DFT results

With HSE, we obtain for Zn$_2$Cu$_2$Au$_2$Pd (001) (C2/m) (film thickness 6.3 Å) a computed electronic band gap of 0.00 eV.